FeTe (P63/mmc) | AM05 (remark: other calculations of this phase find no net moment) | net moment 1.40 μB/formula unit
triclinic WCuO4 (P-1) | LAK (remark: in its own antiferromagnetic order) | net moment 0.00 μB/formula unit
CsTeO2F (P2_1/c) | r2SCAN+rVV10 | net moment 0.00 μB/formula unit
LaRh2Ga9 (P6/mmm) | r2SCAN | net moment 0.11 μB/formula unit